DFT results

r²SCAN+U predicts that CuNiO2 (Cmcm) has a net moment of 0.00 μB per formula unit. r²SCAN+rVV10 predicts that RbLiS (P4/nmm) has a magnetic moment of 0.00 μB per formula unit. PBE+U gives GdNi2GaSi2 (Cmcm) (remark: another spin order may be lower) a total spin moment of 7.22 μB per formula unit. PBE gives Li2NiP (P63/mmc) a magnetic moment of 0.00 μB/formula unit. r²SCAN predicts that Ti2VMo6 (C2/m) has a magnetic moment of 0.66 μB per formula unit. r²SCAN gives Mn8Pd15Ge8H (F-43m) a net magnetic moment of 33.89 μB per formula unit. r²SCAN predicts that In3SbO6 (R-3) has a total spin moment of 0.00 μB/formula unit. r²SCAN+rVV10 gives Ga3AlP4 (P-43m) a total spin moment of 0.00 μB per formula unit. HSE06 predicts that PX-phase lead titanate has a magnetic moment of 0.00 μB/formula unit. HSEsol predicts that CdZn4Te5 (I-4) has a net moment per formula unit of 0.00 μB. r²SCAN gives CaYOF3 (R3m) a magnetic moment per formula unit of 0.00 μB. r²SCAN+rVV10 gives gold(I) cyanide (P6mm) a net magnetic moment of 0.00 μB per formula unit. HISS gives CoCu4Ag4 (I4/mmm) (remark: not the ground state) a magnetic moment of 1.99 μB/formula unit. PBE predicts that CaNi2Se4 (Fd-3m) (remark: another spin order may be lower) has a magnetic moment of 1.69 μB per formula unit. r²SCAN predicts that LaFe2Al (R3m) has a magnetic moment of 4.1 μB per formula unit. r²SCAN predicts that GaTi3N2 (P63/mmc) has a net moment per formula unit of 0.00 μB.